{"formula": "LuP3O9", "sg": "R32", "xc": "DFT (r2SCAN)", "magnetic moment [μB/formula unit]": 0.00}
{"formula": "RbLiNpBr6", "sg": "P-31c", "xc": "r2SCAN+U", "total moment μ_tot [μB per formula unit]": 3.00}
{"formula": "Sb2B4O8(C2O4)", "sg": "P2_1/c, #14", "xc": "r2SCAN+rVV10", "total magnetic moment per formula unit [μB]": 0.00}
{"formula": "Fe13Zn3", "sg": "Pm-3m", "xc": "DFT (r2SCAN)", "total magnetization per formula unit [μ_B]": 33.59}
{"formula": "MgPdCu", "sg": "I4/mmm", "xc": "DFT (r2SCAN)", "net magnetic moment [μB/formula unit]": 0.00}
{"formula": "LiEuScTe3", "sg": "Cmcm, #63", "xc": "r2SCAN+rVV10", "remark": "the magnetic order is undecided", "net magnetic moment [μB/formula unit]": 7.00}
{"formula": "Rb2CdCl2F2", "sg": "I4/mmm", "xc": "r2SCAN+rVV10", "net magnetic moment [μB per formula unit]": 0.00}
{"formula": "UAgCu4", "sg": "F-43m, #216", "xc": "HISS", "remark": "not the ground state", "total moment μ_tot [μB per formula unit]": 1.88}
{"formula": "MnRhAs", "sg": "P-62m, #189", "xc": "DFT (r2SCAN)", "net moment [μB/formula unit]": 0.00}
{"formula": "RbCuF4", "sg": "I4/mcm, #140", "xc": "r2SCAN+U", "magnetic moment per formula unit [μB]": 0.00}
{"formula": "Li3Ni2Cu3", "sg": "P-62m, #189", "xc": "DFT (r2SCAN)", "net magnetic moment [μB/formula unit]": 0.00}
{"formula": "Mn2Ti3GeO12", "sg": "Cmmm, #65", "xc": "r2SCAN+U", "total moment μ_tot [μB per formula unit]": 0.00}